DFT results

When Na2Ba(O2)2 (C2/m) is calculated with r²SCAN, the volume of the conventional unit cell is 205.7 Å³, the number of formula units Z is 2 and the volume per atom is 14.69 Å³. We ran PET-OMAD-S (machine-learned potential) on ZnCdP4 (F222) and found that its cell volume is 475.4 Å³, its number of formula units Z is 4 and its volume per atom is 19.81 Å³. When Bi3GaO6 (Cmc2_1) is calculated with HSE06, the volume of the unit cell is 631.2 Å³ and the number of atoms in the cell is 40. When PbNbO3 (Pm-3m) is calculated with SCAN, the unit cell volume (5 atoms) is 67.59 Å³. When Cu2CdSnO4 (I4mm) is calculated with rev-vdW-DF2, the unit cell volume is 202.7 Å³ and the number of formula units Z is 2. When SrB2O2F4 (P2_1/c) is calculated with PBE, the unit cell volume (Z = 2) is 234.4 Å³. We ran r2SCAN+rVV10 on SiTeO5 (Fddd) and found that its conventional cell volume is 1910 Å³ and its number of formula units Z is 16. When AgBi2VO6 (Cc) is calculated with r²SCAN, the unit cell volume is 616.4 Å³ and the number of atoms in the cell is 40. When Mn5FePt2Ni8 (P-1) is calculated with PBEsol, the unit cell volume is 187.2 Å³, the number of formula units Z is 1 and the volume per atom is 11.70 Å³. When Hf2ZrNi4Ge2Si2 (Imm2) is calculated with PBEsol, the cell volume V is 310.9 Å³, the number of atoms in the cell is 22 and the volume per atom is 14.13 Å³. We ran r2SCAN+rVV10 on Ba2YPd3Sb4 (P-4m2) and found that its volume of the conventional unit cell (Z = 1) is 262.6 Å³. We ran r2SCAN+rVV10 on Cs2LaNpSe4 (P-3m1) and found that its unit cell volume is 278.3 Å³, its number of atoms in the cell is 8 and its volume per atom is 34.79 Å³. We ran vdW-DF3-opt2 on Rb3SO4F (P-43m) and found that its cell volume V (9 atoms) is 177.0 Å³ and its volume per atom is 19.67 Å³. We ran r²SCAN on Ba3Hf2SnO9 (P63/mmc) and found that its unit-cell volume (Z = 2) is 448.5 Å³. When niobium nitride (P6_3mc) is calculated with PBEsol, the unit-cell volume is 51.43 Å³ and the number of formula units Z is 2. When TiTaRe3 (Fmm2) is calculated with r²SCAN, the volume of the unit cell is 309.2 Å³, the number of formula units Z is 4 and the volume per atom is 15.46 Å³.